Calculated properties

formula	symmetry	system	functional	result
monoclinic silver zinc fluoride Ag<sub>4</sub>ZnF<sub>7</sub>	C2/m, #12	-	r2SCAN	nearest neighbours (Zn–F) 1.90 Å; nearest neighbours (Ag–F) 2.25 Å
Cr5C3	R-3m	-	r2SCAN	energy of formation 0.07 eV per atom
rhombohedral BCl<sub>20</sub>Cs<sub>3</sub>Zr<sub>7</sub>(10-11)	R-3c, #167	Cl termination above 2 Cl (out of ZrCl<sub>3</sub>), ZrCl<sub>2</sub> (out of ZrCl<sub>4</sub>), ZrCl<sub>2</sub> (out of ZrCl<sub>3</sub>) and Cl, from the bulk band edges	HSE06	surface ionization energy 5.53 eV
monoclinic barium niobium vanadium oxide BaNbV<sub>2</sub>O<sub>8</sub>	C2/m, #12	-	r2SCAN+U	field gradient Vzz (Ba) -11.4 ×10²¹ V/m²; field gradient's asymmetry (Ba) 0.38; quadrupole coupling size (Ba) 65.2 MHz; highest NQR line (Ba) 33.4 MHz; field gradient Vzz (Nb) -5.50 ×10²¹ V/m²; field gradient's asymmetry (Nb) 0.19